Calculated properties

Crystal, Symmetry, Method, Result
Sc4Au3, "R-3m, rhombohedral", SevenNet-l3i5 (machine-learned potential), conventional cell volume (hexagonal axes) 453.3 Å³; number of formula units Z 3
SrAuZn2Sn, "I4mm, tetragonal", SevenNet-l3i5 (machine-learned potential), conventional cell volume (Z = 2) 236.7 Å³
Hf2N, "Pnnm, orthorhombic", r2SCAN, conventional cell volume 91.92 Å³; number of atoms in the cell 6
W2GeSi3, "Amm2, orthorhombic", MACE-MPA-0 (machine-learned potential), conventional cell volume 167.0 Å³; number of formula units Z 2
SrCdO2, "P3121, trigonal", PBEsol0+SOC, conventional cell volume (12 atoms) 207.8 Å³
Mg3CdTeS3, "R3m, rhombohedral", PBEsol, "conventional cell volume (hexagonal axes, 24 atoms) 609.4 Å³; volume per atom 25.39 Å³"
ordered Mg0.5Zn0.5O, "Ima2, orthorhombic", vdW-DF-C09, conventional cell volume (32 atoms) 384.8 Å³; volume per atom 12.03 Å³
TlPuO3, "Fd-3m, cubic", r2SCAN, conventional cell volume 1427 Å³; number of formula units Z 16; volume per atom 17.84 Å³